[r²SCAN+rVV10 shifted to the HSE06 gap] RbLiCuBr4 (P-1): theoretical absorption threshold measured from the band-gap energy = 0.04 eV, photon energy hν at the 10 per micron onset of direct absorption = 2.21 eV, direct optical absorption coefficient α at λ = 589 nm = 0.00 per μm, ideal solar cell efficiency for a 0.5 μm thick absorber with direct absorption only = 19.9 %
[r²SCAN shifted to the HSE06 gap] CaCeN2 (R-3m): theoretical absorption threshold measured from the band-gap energy = 0.00 eV, photon energy hν at the 10 per micron onset of direct absorption = 2.62 eV, direct optical absorption coefficient α at λ = 589 nm = 0.00 per μm, ideal solar cell efficiency for a 0.5 μm thick absorber with direct absorption only = 13.1 %
[r²SCAN+rVV10 shifted to the HSE06 gap] indium(II) telluride (P6₃/mmc, hexagonal): theoretical absorption threshold measured from the band-gap energy = 0.31 eV, photon energy hν at the 10 per micron onset of direct absorption = 2.61 eV, direct optical absorption coefficient α at λ = 589 nm = 2.5 per μm, ideal solar cell efficiency for a 0.5 μm thick absorber with direct absorption only = 22.7 %
[r²SCAN shifted to the HSE06 gap] Li₄Ca₃Mn₂N₆ (C2/m, monoclinic): theoretical absorption threshold measured from the band-gap energy = 0.10 eV, photon energy hν at the 10 per micron onset of direct absorption = 1.33 eV, direct optical absorption coefficient α at λ = 589 nm = 18 per μm, ideal solar cell efficiency for a 0.5 μm thick absorber with direct absorption only = 29.9 %
[r²SCAN+rVV10 shifted to the HSE06 gap] NaRuCl₅ (C2/c, monoclinic): theoretical absorption threshold measured from the band-gap energy = 0.04 eV, photon energy hν at the 10 per micron onset of direct absorption = 1.69 eV, direct optical absorption coefficient α at λ = 589 nm = 3.7 per μm, ideal solar cell efficiency for a 0.5 μm thick absorber with direct absorption only = 29.0 %
[r²SCAN+U shifted to the HSE06 gap] Ba₂NiTcO₆ (R3̄m, rhombohedral): theoretical absorption threshold measured from the band-gap energy = 0.08 eV, photon energy hν at the 10 per micron onset of direct absorption = 1.38 eV, direct optical absorption coefficient α at λ = 589 nm = 0.00 per μm, ideal solar cell efficiency for a 0.5 μm thick absorber with direct absorption only = 18.5 %
[r²SCAN+rVV10 shifted to the HSE06 gap] Cd₂ZnTe₂Se (Cmc2₁, orthorhombic): theoretical absorption threshold measured from the band-gap energy = 0.09 eV, photon energy hν at the 10 per micron onset of direct absorption = 3.23 eV, direct optical absorption coefficient α at λ = 589 nm = 3.3 per μm, ideal solar cell efficiency for a 0.5 μm thick absorber with direct absorption only = 24.7 %
[r²SCAN shifted to the HSE06 gap] Sr₂CeZnS₅ (Cmc2₁, orthorhombic): theoretical absorption threshold measured from the band-gap energy = 0.45 eV, photon energy hν at the 10 per micron onset of direct absorption = 2.86 eV, direct optical absorption coefficient α at λ = 589 nm = 0.11 per μm, ideal solar cell efficiency for a 0.5 μm thick absorber with direct absorption only = 13.5 %
[r²SCAN+U shifted to the HSE06 gap] ZrV₃O₉ (Cc, monoclinic): theoretical absorption threshold measured from the band-gap energy = 0.28 eV, photon energy hν at the 10 per micron onset of direct absorption = 2.31 eV, direct optical absorption coefficient α at λ = 589 nm = 4.4 per μm, ideal solar cell efficiency for a 0.5 μm thick absorber with direct absorption only = 19.1 %
[r²SCAN+rVV10 shifted to the HSE06 gap] RbYTe4 (P4/nbm): theoretical absorption threshold measured from the band-gap energy = 1.26 eV, photon energy hν at the 10 per micron onset of direct absorption = 2.02 eV, direct optical absorption coefficient α at λ = 589 nm = 12 per μm, ideal solar cell efficiency for a 0.5 μm thick absorber with direct absorption only = 5.7 %
[r²SCAN shifted to the HSE06 gap] BiGaCr₂S₆ (P2₁/m, monoclinic): theoretical absorption threshold measured from the band-gap energy = 0.31 eV, photon energy hν at the 10 per micron onset of direct absorption = 2.53 eV, direct optical absorption coefficient α at λ = 589 nm = 0.00 per μm, ideal solar cell efficiency for a 0.5 μm thick absorber with direct absorption only = 15.8 %
[r²SCAN+rVV10 shifted to the HSE06 gap] Cs₂MgCdAs₂ (P4̄m2, tetragonal): theoretical absorption threshold measured from the band-gap energy = 0.15 eV, photon energy hν at the 10 per micron onset of direct absorption = 2.67 eV, direct optical absorption coefficient α at λ = 589 nm = 4.9 per μm, ideal solar cell efficiency for a 0.5 μm thick absorber with direct absorption only = 26.3 %